| Compound | Symmetry | Theory | Result |
|---|---|---|---|
| AgCu2Al2In2 | Amm2, no. 38 | r²SCAN+D4 | unit cell volume (Z = 4) 476.2 Å³ |
| Ta7Co6 mu phase | - | DFT (PBEsol) | unit cell volume (hexagonal axes, 39 atoms) 542.7 Å³ |
| fluorite-type purple plague | - | PET-MAD-S 1.6 (machine-learned potential) | unit cell volume (12 atoms) 219.1 Å³; volume per atom 18.25 Å³ |
| TaSSe | P-6m2 | PBE+D3(BJ) | unit cell volume (6 atoms) 120.8 Å³ |
| RbKCu2Se2 | P-3m1 | HSE06 hybrid DFT | unit cell volume (6 atoms) 153.6 Å³ |
| Mo | Fm-3m | EAM (force field) | unit cell volume (4 atoms) 69.90 Å³ |
| Ba3Zn4Ge4 | Immm, no. 71 | r2SCAN meta-GGA | unit cell volume (Z = 2) 543.6 Å³; volume per atom 24.71 Å³ |
| Y2Ge2O7 | C2/m | DFT (PBEsol) | unit cell volume (22 atoms) 307.8 Å³ |